{"formula": "hexagonal V2N", "xc": "r2SCAN", "electronic DOS at the Fermi energy [per eV per atom]": 0.51}